Simulation summary

Q: What does r2SCAN+rVV10 give for PdPt3Se8 in R-3m?
A: The N_4d(EF) of Pd in states/(eV·Pd atom) is 0.050, the N_5d(EF) of Pt in states/(eV·Pt atom) is 0.005 and the N_4p(EF) of Se in states/(eV·Se atom) is 0.083.

Q: What does DFT (r2SCAN) give for CuTbS₂ in P2₁/c (calculated at 300 K)?
A: The 3rd-order/2nd-order force ratio in percent for thermal displacements with classical statistics is 20, the percentage share of four-phonon interactions in the scattering of heat-conducting phonons is 16 and the wave-like tunneling share of κL in percent is 12.

Q: What does DFT (r2SCAN) give for CeCo4B in P6/mmm?
A: The saturation magnetic polarisation Js is 0.51 T and the spin polarization at EF is -58 %.
In experiments on it, the saturation moment per atom is 0.183 μB (CeCo4B type).

Task: estimate the PET-OMAD-S (machine-learned potential) result for Ga₇AsSb₆ in I4̄m2.
Answer: elastic stiffness c44 35.99 GPa, ν (Hill average) 0.269, empirically estimated Vickers hardness 4.122 GPa, longitudinal sound velocity vl (polycrystalline) 3.943 km/s, polycrystalline shear wave velocity 2.217 km/s and ΘD (elastic) 242.9 K

Q: What does DFT (r2SCAN) give for Fe₂DyB₂ in I4/mmm?
A: The colour parameter L* is 74, the redness (a*) is -2, the b* coordinate in CIELAB colour space is 1 and the C*ab is 2.

Q: What does DFT (r2SCAN) give for Al₅CoCr in P4/mmm?
A: The unscreened free-carrier plasma energy ħω_p is 4.70 eV, the smallest eigenvalue of the unscreened plasma frequency tensor is 3.99 eV, the position of the lowest plasmon resonance is 17.12 eV, the percentage of solar radiation absorbed by an opaque slab is 46 %, the VLT (10 nm film) is 26 % and the width of the energy range where the principal components of Re ε differ in sign is 0.00 eV.

Q: What does DFT (r2SCAN) give for orthorhombic Mo₃Y₂O₁₂ in Pbcn?
A: The electron Fröhlich parameter αe is 4.94, the polaron binding energy for electrons is 298 meV, the hole Fröhlich coupling constant is 10.2 and the average ħω_LO is 56 meV.

Task: estimate the DFT (r2SCAN) result for Bi₃AuPt in P2₁/m.
Answer: electronic DOS in a window of about ±0.2 eV centered on the Fermi energy 0.389 states/eV per atom